DFT results

compound  symmetry  functional  result
AlAsO4  Cmmm  r²SCAN+rVV10  conventional cell volume 106.7 Å³; number of atoms in the cell 12
BaCdAu2(CN)6  #1  r2SCAN  unit cell volume (16 atoms) 324.8 Å³
stannite Cu2CdGeTe4  -  HSE06  unit-cell volume (Z = 2) 462.5 Å³
Au3Sb  #221  MS-PBEl  volume of the conventional unit cell 75.62 Å³; number of atoms in the cell 4
LaIr4Zn8  #139  r2SCAN  volume of the conventional unit cell (Z = 2) 411.6 Å³
ilmenite-type MgSnO3  #148  PBE  volume of the unit cell (hexagonal axes, 30 atoms) 350.2 Å³
Ba8Sr  #63  r2SCAN  conventional cell volume 2370 Å³; number of formula units Z 4; volume per atom 65.83 Å³
HfSeIBr  #62  r²SCAN+rVV10  unit cell volume 508.0 Å³; number of atoms in the cell 16
Mg4ReN5  #2  PBEsol  unit cell volume 257.0 Å³; number of formula units Z 2
SrCo2P2  #154  r²SCAN+rVV10  unit-cell volume (Z = 3) 239.0 Å³
Na6ZnSn2  #12  PET-OMat-S (machine-learned potential)  cell volume (18 atoms) 521.8 Å³; volume per atom 28.99 Å³
FeCoNi3Pt3  #12  PBEsol  unit cell volume 199.9 Å³; number of atoms in the cell 16; volume per atom 12.49 Å³
Ti5O8  #216  r2SCAN  cell volume (Z = 4) 601.6 Å³
Sr2AlSbO6  Fm-3m  MACE-MPA-0 (machine-learned potential)  cell volume V 486.6 Å³; number of atoms in the cell 40; volume per atom 12.16 Å³
ZrGaNi6  #123  HSE06  volume of the conventional unit cell 95.33 Å³; number of atoms in the cell 8
CuInSi2O6  R3  PBEsol  volume of the unit cell (hexagonal axes, Z = 3) 294.2 Å³
Ta3W6As  #123  r2SCAN  unit cell volume (10 atoms) 163.7 Å³
Hf3ZrIn2C2  #156  PBEsol  unit cell volume 139.2 Å³; number of formula units Z 1; volume per atom 17.39 Å³
YSc3Al4O12  #6  SevenNet-0 (machine-learned potential)  unit cell volume (20 atoms) 196.2 Å³
BaLaS2F  P4/nmm  r²SCAN+rVV10  cell volume 257.4 Å³; number of formula units Z 2
D022 VPt3  -  rev-vdW-DF2  conventional cell volume 117.9 Å³; number of atoms in the cell 8; volume per atom 14.74 Å³
MnSnVO6  Pbcn  r²SCAN+U+rVV10  unit cell volume (Z = 4) 368.3 Å³
NaGe2N3  #36  r2SCAN  cell volume (Z = 8) 586.1 Å³
ScAuGa  #194  PBEsol  unit cell volume (6 atoms) 106.3 Å³
Cd3Ag  Cmmm  HISS  conventional cell volume (Z = 2) 161.1 Å³
Sc8AsP3Te4  R-3m  HSE06  cell volume V (hexagonal axes) 1051 Å³; number of formula units Z 3; volume per atom 21.90 Å³
Pd5In6  Immm  r2SCAN  unit cell volume 408.3 Å³; number of formula units Z 2
Co7Ni  Fm-3m  SevenNet-0 (machine-learned potential)  cell volume 350.8 Å³; number of formula units Z 4
Li5Mo3Ir7  #156  PBE  volume of the conventional unit cell 215.4 Å³; number of formula units Z 1
Ba2MgGe2  #127  r2SCAN  cell volume 312.1 Å³; number of formula units Z 2
LiVMoO6  Cc  PBE  unit cell volume (36 atoms) 1461 Å³
AgInSe2  #12  HSE06  volume of the conventional unit cell 181.6 Å³; number of formula units Z 2